Computed values

Formula; Symmetry; System; Method; Remark; Result
AgCrSe2; P-3m1; -; r2SCAN with spin–orbit coupling; -; "orbital magnetic moment of silver with spins along c 0.002 Bohr magnetons; Ag orbital moment for magnetization along the a axis 0.001 Bohr magnetons"
PCl2Br; P1, No. 1; -; HSE06+D3(BJ); -; "calculated minimum direct energy gap 3.686 eV; harmonic mean of the directional hole effective masses 0.780 m_e"
CAsF5N2OTe2; P21/c; -; rVV10; without LO-TO splitting; highest optical phonon frequency at Γ 1402 cm^-1
AgMgGe2O6; C2/c, No. 15; -; r2SCAN shifted to the HSE06 gap; -; "long-wavelength limit of the optical refractive index n_∞ 2.04; electronic part of the relative permittivity (ε_el) 4.17; refractive index at a wavelength of 589 nm 2.19; optical anisotropy Δn in the long-wavelength limit 0.332; Δn at 589 nm 0.652; energy at which direct absorption first reaches 1 per micrometre 1.97 eV"
Tl2NpSnS4; P2/m, No. 10; -; r2SCAN+rVV10; -; average volume per atom 27 Å3/atom
Ca2ScZrO6; P2_1/c, No. 14; -; HSE06; -; calculated E_gap 0.0 eV
CdRh2O4; Fd-3m; at 300 K; r2SCAN; -; "median MFP of heat-carrying phonons 120 nm; median v_g of heat-carrying phonons 2.8 km/s; κ-weighted median phonon relaxation time 39 ps"
Y2Th; R-3m, No. 166; -; r2SCAN; -; "V_zz at the Y nucleus 1.98 ×10²¹ V/m²; yttrium electric field gradient (EFG) asymmetry parameter 0.00; V_zz at the Th nucleus 11.0 ×10²¹ V/m²; thorium electric field gradient (EFG) asymmetry parameter 0.00; abs(C_Q) for Th 827 MHz; Th NQR frequency ν_NQR (highest line) 248 MHz"
Mg2HgZnS4; I-42m, No. 121; hole-type charge carriers; HSE06 with spin–orbit coupling; -; (S²σ/τ)_max at T = 300 K subject to abs(S) ≥ 100 μV/K 20 ×10¹⁰ W/(m K² s)
glassy Sb46Se54; -; -; r2SCAN+rVV10; "a learned potential made the glass; its conductivities tend to be high"; "minimum thermal conductivity at 300 K (Cahill-Pohl model) 0.26 W m⁻¹ K⁻¹; Cahill–Pohl κ_min in the high-temperature limit 0.26 W m⁻¹ K⁻¹; compressional wave velocity 2.23 km/s; transverse sound velocity v_t 1.17 km/s"
Y2ZrZn3; P-3m1, No. 164; -; r2SCAN; -; Curie-Weiss temperature θ_CW -215 K
Pb2CdTeO6; C2/c; -; r2SCAN; -; "bulk/shear modulus ratio 2.98; longitudinal wave speed c_L 4.30 km/s; transverse speed of sound 2.07 km/s; average acoustic velocity 2.33 km/s; θ_D 286 K; theoretical minimum κ_L 0.80 W m⁻¹ K⁻¹"
La2Rh4Ge3Sb; P-4m2, No. 115; -; r2SCAN; -; "hyperbolic window width 0.00 eV; average imaginary part of the interband relative permittivity (800–2500 nm) 35"
(113)-oriented Pd5AuTe surface; P4/mmm, No. 123; -; r2SCAN; -; E_vac − E_F 4.9 eV
fluorite hafnium dioxide; -; n-type conduction; r2SCAN with spin–orbit coupling; -; "Seebeck coefficient at 900 K and a carrier concentration of 1e+18 cm⁻³ -755 μV K⁻¹; Seebeck coefficient at 900 K and a carrier concentration of 1e+19 cm⁻³ -557 μV K⁻¹; Seebeck coefficient at 900 K and a carrier concentration of 1e+20 cm⁻³ -361 μV K⁻¹; Seebeck coefficient at 900 K and a carrier concentration of 1e+21 cm⁻³ -184 μV K⁻¹"
Zr2N2Te; P-3m1; neutral N vacancy, 30-atom cell; HSE06; -; density of states within about 0.4 eV of the Fermi energy 0.151 states/eV per atom
K2Np(BO3)2; R-3m, No. 166; -; r2SCAN; -; E(VB) − E(VB−1) in the spin channel of the valence-band maximum 0.00 eV
RbLuFeS3; P21/m; -; r2SCAN+rVV10; -; "m_h* (18° from c*) 6.7 m_e; effective mass of holes in the b direction 8.5 m_e; effective mass of holes at 18° to the a-axis 32 m_e"
CdBr2 (cadmium(II) bromide); P6_3mc, No. 186; -; r2SCAN+rVV10 and r2SCAN; -; "dimensionless Fröhlich coupling strength for electrons 1.64; polaron binding energy for electrons 34 meV; electron polaron mass 0.38 m_e; average ħω_LO 20 meV"
NbNi5Cu2; I4/mmm, No. 139; -; r2SCAN; -; "abs(C_Q) for Cu 1.01 MHz; Cu NQR frequency ν_NQR (highest line) 0.504 MHz"
TaMo4C; P4/nmm, No. 129; -; r2SCAN; -; "density 11.25 g cm⁻³; formation energy ΔE_cp relative to the most competing phases -10 meV atom⁻¹; cohesive energy 6.59 eV atom⁻¹; total density of states (TDOS) at E_F 0.42 per eV per atom"
glassy Ge33S11Sb26Te30; -; -; r2SCAN+rVV10; a learned potential made the glass; "harmonic specific heat at 100 K 0.191 kJ/(kg K); harmonic specific heat at 150 K 0.221 kJ/(kg K); harmonic specific heat at 200 K 0.234 kJ/(kg K); harmonic specific heat at 250 K 0.241 kJ/(kg K); harmonic specific heat at 300 K 0.246 kJ/(kg K); harmonic specific heat at 400 K 0.250 kJ/(kg K)"
LiCuSn2Cl6; R3, No. 146; -; HSE06; -; calculated E_gap 3.6 eV
Ta4Rh5Zn; P4/mmm, No. 123; -; r2SCAN; metallic, and in good metals electrons carry most of the heat; "bulk/shear modulus ratio 2.97; longitudinal wave speed c_L 4.92 km/s; transverse speed of sound 2.37 km/s; average acoustic velocity 2.67 km/s; θ_D 321 K; theoretical minimum κ_L 0.88 W m⁻¹ K⁻¹"
CaAlNi4; F-43m, No. 216; -; LDA; doubtful: it includes the strain energy of another functional's geometry; ΔH_f -0.3 eV atom⁻¹
SrIrGe3; I4mm, No. 107; -; r2SCAN; -; "ε_2 at 0.5 eV excluding the intraband (Drude) term 40; ε_2 at 0.75 eV excluding the intraband (Drude) term 36; ε_2 at 1 eV excluding the intraband (Drude) term 37; ε_2 at 1.25 eV excluding the intraband (Drude) term 39; ε_2 at 1.5 eV excluding the intraband (Drude) term 39; ε_2 at 2 eV excluding the intraband (Drude) term 13"
Gd2MoO6; I4_1/acd, No. 142; temp. 300 K; r2SCAN; -; "median MFP of heat-carrying phonons 3.2 nm; median v_g of heat-carrying phonons 2.4 km/s; κ-weighted median phonon relaxation time 2.0 ps"
LiClO4 (lithium perchlorate); Pnma, No. 62; -; HSE06; -; "electronic part of the relative permittivity (ε_el) 2.27; RI 1.51; birefringence 0.004; sub-bandgap reflectance 0.041; electronic part of the polarisability (α_el) 5.03 Å³ per formula unit"
Sr3CuZn2; Pnma; -; r2SCAN; -; "ω_p 2.21 eV; √⟨v_F²⟩ 3.26 ×10⁵ m/s; lowest Drude plasma frequency 1.70 eV; maximum plasma energy ħω_p 2.93 eV"
AgSi2BO6; C2/c, No. 15; -; r2SCAN; without LO-TO splitting; highest optical phonon frequency at Γ 1172 cm^-1
(112)-oriented Ba2CuWO6 surface; I4/mmm, No. 139; terminated by a half-occupied layer of O, with O beneath; r2SCAN; -; on-site magnetic moment μ of the outermost Cu atoms 0.62 Bohr magnetons
Sr2Pd3Ge2; C2/m; -; r2SCAN; -; "44 component of the elastic stiffness tensor in Voigt notation 26.1 GPa; 55 component of the elastic stiffness tensor in Voigt notation 26.6 GPa; 66 component of the elastic stiffness tensor in Voigt notation 15.8 GPa; 15 component of the elastic stiffness tensor in Voigt notation -10.8 GPa; 25 component of the elastic stiffness tensor in Voigt notation -6.3 GPa; 35 component of the elastic stiffness tensor in Voigt notation 15.6 GPa"